Calculated properties

Crystal & Symmetry & System & Method & Remark & Result \\
\hline
rhombohedral Ba2CN2O & R-3m & - & DFT-r2SCAN & - & computed bandgap energy 3.30 eV \\
tetragonal Ti5Ba2O9 & P4/mmm & neutral Ba vacancy, 32-site supercell & DFT-HSE06 & - & density of states within about 0.4 eV of the Fermi energy 0.225 states/eV per atom \\
monoclinic CdBr3 & C2 & - & HSE12 & - & computed bandgap energy 3.97 eV \\
trigonal Cs6OTe2 & P-3m1 & - & DFT (LDA) & - & average electronic part of the relative permittivity 4.679; mean long-wavelength refractive index 2.163; optical anisotropy Δn (ne − no) 0.021 \\
orthorhombic Nb3HfC4 & Cmmm & - & DFT-r2SCAN & - & imaginary part of the interband dielectric function at 3 eV 9.5; imaginary part of the interband dielectric function at 5 eV 13 \\
monoclinic V2ZrSe4 & Cm & - & r2SCAN and PBEsol+U & signs depend on the cell's orientation & e31 coefficient 0.18 C/m²; e32 coefficient 0.19 C/m²; e33 coefficient -0.41 C/m²; e35 coefficient -0.29 C/m² \\
YGa3 & I4/mmm & - & r2SCAN-L & doubtful: it includes the strain energy of another functional's geometry & formation energy per atom -0.47 eV atom⁻¹ \\
Pb3SnBr6Cl2 & C2/m & - & DFT-HSE06 & - & computed bandgap energy 2.78 eV \\
ZnIn2O4 & Pnma & - & DFT-r2SCAN & - & average frequency weighted by the Zn partial VDOS 185 cm⁻¹; average frequency weighted by the In partial VDOS 171 cm⁻¹; average frequency weighted by the O partial VDOS 427 cm⁻¹ \\
Li3Ho3ZrS8 & R-3m & - & r2SCAN shifted to the HSE06 gap & 4f levels left out & computed onset energy in excess of the band gap Eg 0.33 eV; optical absorption edge at 10 μm⁻¹ (direct transitions only) 3.48 eV; α_dir(589 nm) 0.00 per μm; ideal solar cell efficiency η (thickness L = 0.5 μm, direct absorption) 7.0 % \\
Mn2FeIrP2 & Pmc21 & - & DFT-r2SCAN & - & net magnetic moment μ 0.00 Bohr magnetons per atom \\
monoclinic Nb2NiMg2O8 & C2/c & - & DFT-HSE06 & - & computed Eg^dir 4.74 eV \\